First-principles data

neodymium diselenide (P21/c) / r²SCAN+rVV10 (remark: 4f levels left out) / calculated least direct gap: 0.83 eV
Cu2MgSiSe4 (Pmn21) / HSE06 / calculated least direct gap: 2.10 eV / calculated band gap with spin-orbit coupling: 2.09 eV
α-silver orthovanadate / HSEsol / calculated least direct gap: 2.46 eV / density: 6.38 g/cm³ / energy above competing phases: -43 meV/atom
Rb8O3I2 (C2/m) / r²SCAN+rVV10 / calculated least direct gap: 1.08 eV / calculated band gap with spin-orbit coupling: 1.03 eV
PuUK2O6 (Fm-3m) / HSE06 / calculated least direct gap: 3.14 eV
beryllium telluride (P42/mnm) / HSE06 / calculated least direct gap: 2.90 eV / calculated band gap with spin-orbit coupling: 2.32 eV / density: 4.84 g/cm³ / energy above competing phases: 69 meV/atom [experimental value: BeTe (F-43m): smallest direct gap = 4.2 eV, density = 5.09 g/cm³; BeTe (zinc blende, F-43m): band gap = 2.8 eV (300 K, indirect, optical reflection)]
SnMn3O8 (P63mc) / r²SCAN+U / calculated least direct gap: 2.18 eV / calculated band gap with spin-orbit coupling: 2.10 eV
Ba2HgBiAs (Cmc21) / HSE06 / calculated least direct gap: 0.06 eV / calculated band gap with spin-orbit coupling: 0.00 eV